Computed values

According to PBE0, the H–Sr complex (H_{i}–Sr_{Hf}) in ordered Hf0.5Zr0.5O2 (Pc) (an ordered alloy) (remark: the host may rearrange around Sr_Hf–H_i(+1)) has a binding energy of the complex ((Sr_{Hf}–H_{i}) (q = +1) from Sr_{Hf} (q = 0) + H_{i} (q = +1), > 0 is attractive) of 0.30 eV.
At the HSE06+SOC level, conduction-band electrons in cubic BiIrSe (P2_13) shows a Seebeck coefficient at 600 K and a carrier concentration of 1e+18 cm⁻³ of -634 μV/K, a Seebeck coefficient at 600 K and a carrier concentration of 1e+19 cm⁻³ of -438 μV/K, a Seebeck coefficient at 600 K and a carrier concentration of 1e+20 cm⁻³ of -253 μV/K and a Seebeck coefficient at 600 K and a carrier concentration of 1e+21 cm⁻³ of -122 μV/K.
According to BEEF-vdW, InAlPAs (Pmm2) (-3.6% biaxial strain in the (010) plane) has an energy difference ΔE with respect to the unstrained lattice of 26.75 meV atom⁻¹ and an average in-plane stress (tensile positive) of -4.842 GPa.
At the DFT (r2SCAN) level, orthorhombic LaNi2Au3 (Imm2) shows a crystal density of 13.4 g/cm^3.
According to DFT (r2SCAN), the dilute limit of Al doping in cubic LaRu4Sb12 (Im-3) (remark: it replaces Ru) has a solution energy E_sol at solute saturation of 0.81 eV and a volume change of the host lattice of 12.8 Å³ per solute atom.
According to DFT (r2SCAN), hexagonal Ta6Ga5 (P6_3/mmc) has a ħω_p (intraband, unscreened) of 2.86 eV, an unscreened plasma energy (minimum over polarisation directions) of 2.67 eV, a lowest volume plasmon energy Ep of 19.47 eV, an αs (opaque sample) of 46 %, a visible transmittance T_vis at a film thickness of 10 nm of 22 % and a spectral width of the indefinite-permittivity range of 0.00 eV.
According to DFT (r2SCAN), monoclinic Mg5Ni (C2/m) has a Bader partial charge averaged over Mg sites of 0.95 e.
At the DFT (r2SCAN) level, tetragonal Pu2N2Te (I4/mmm) shows a local magnetic moment on Pu of 3.73 Bohr magnetons, a local magnetic moment on N of -0.31 Bohr magnetons and a local magnetic moment on Te of -0.17 Bohr magnetons.